First-principles data

a-SiO2/largely crystalline HfO2 with a layer of (Dy,Ge)Ox, Dy:Ge = 50:50 was studied in r2SCAN with HSE06's opening (remark: a learned potential made the glass; 4f levels left out), where its computed band gap Eg of the slab equals 4.908 eV.